According to GGA-PBE, cubic ordered Si0.375Ge0.625 [P-43m] has a volume of the conventional unit cell of 180.8 Å³ and a number of atoms in the cell of 8.

At the PBE+D3(BJ) level, hexagonal MoSTe [P6_3mc] shows a unit cell volume of 121.6 Å³ and a number of atoms in the cell of 6.